NaLi2BP2O8 (P-1) by r2SCAN -> Pugh's ratio B/G 1.73, longitudinal sound velocity vL 6.66 km s⁻¹, transverse speed of sound 3.80 km s⁻¹, mean sound speed 4.22 km s⁻¹, Debye temperature (ΘD) 575 K, theoretical minimum κL 1.7 W/m-K
Sm2Mn2Fe15 (R-3m) by r2SCAN -> modulus of rigidity (G) 48 GPa